When Zr5C2N3 (R-3m) is calculated with SevenNet-l3i5 (machine-learned potential), the cell volume V (hexagonal axes, 30 atoms) is 379.3 Å³.
When Ga2AlAsSb2 (P3m1) is calculated with DFT-LDA, the cell volume V is 157.5 Å³, the number of atoms in the cell is 6 and the volume per atom is 26.25 Å³.
When rock salt CdS (Fm-3m) is calculated with r²SCAN, the cell volume V (8 atoms) is 162.6 Å³.
When NbCo2 (C2/m) is calculated with GGA-PBEsol, the cell volume V (12 atoms) is 148.1 Å³.
We ran GGA-PBEsol on CdZnSnO4 (Imma) and found that its cell volume V is 359.0 Å³ and its number of atoms in the cell is 28.
When PbAg2Se2 (P-3m1) is calculated with PET-OMAD-S (machine-learned potential), the cell volume V (Z = 1) is 117.8 Å³.
When Rb2BeTiO4 (C2221) is calculated with r²SCAN, the cell volume V is 488.3 Å³ and the number of formula units Z is 4.
We ran HSE on AgSnZnMnSe4 (C2) and found that its cell volume V is 434.8 Å³ and its number of formula units Z is 2.
We ran HSE on HfZr2Pt3Ni3Zn3 (Imm2) and found that its cell volume V is 367.7 Å³ and its number of formula units Z is 2.
We ran GGA-PBEsol on zinc blende CdSe and found that its cell volume V is 225.4 Å³ and its number of atoms in the cell is 8.
We ran MACE-MPA-0 (machine-learned potential) on SrCaFeNbO6 (F-43m) and found that its cell volume V (Z = 4) is 514.3 Å³.
We ran r²SCAN on LaMgSb (P4/nmm) and found that its cell volume V is 170.3 Å³ and its number of atoms in the cell is 6.